Simulation summary

At the r²SCAN level, Pt6SbAsTe2 [R3m] shows a magnetization M of 0.0 μ_B/atom.
At the r2SCAN+rVV10 level, Dy5CoBi2 [Pnma] (remark: 4f moments left out; the magnetic order is undecided) shows a magnetization M of 0.0 μ_B/atom.
At the r²SCAN level, a (100) surface slab of TiFePt2 (thickness ≈ 8 Å, indexed as {110} in the underlying tetragonal cell, Ru substituted for the outermost Fe) (remark: doubtful) shows a magnetization M of 0.4 μ_B/atom.
According to r2SCAN+rVV10, Sr4Bi2O [I4mm] has a magnetization M of 0.0 μ_B/atom.
At the r²SCAN level, Ti2Mo2Rh2C2N [P63mc] shows a magnetization M of 0.0 μ_B/atom.
At the r²SCAN level, La3Ni4Br [R-3m] (remark: the magnetic order is undecided) shows a magnetization M of 0.0 μ_B/atom.
According to r2SCAN+rVV10, NbO(AsO4) [P4/n] has a magnetization M of 0.0 μ_B/atom.
At the HSE level, Ag2HgSiSe4 [Pmn2_1] shows a magnetization M of 0.0 μ_B/atom.